Calculated properties

compound & space group & theory & average interband contribution to Im(ε) in the 800–2500 nm range \\
\hline
Co2ZnGa2 & P4/mbm, #127 & DFT-r2SCAN & 23 \\
Ca2ZnIn3 & Cm & DFT-r2SCAN & 26 \\
NaHg6F12 & R-3, #148 & DFT-r2SCAN & 1.2 \\
Ca2ScIr4Ge3 & P-4m2, #115 & DFT-r2SCAN & 27 \\